{"formula": "In2Se3-tet on HfSSe", "xc": "r²SCAN+rVV10 with HSE06 band edges", "remark": "this method failed a lab check: barrier for holes", "band offset VBM(HfSSe) − VBM(In2Se3-tet) [eV]": -0.668}